At the HSEsol level, β-silver mercury iodide shows a total magnetic moment per atom of 0.00 μB per atom.

At the r²SCAN level, Cs4BeSeF4 (P3m1, #156) shows a total magnetic moment per atom of 0.00 μB per atom.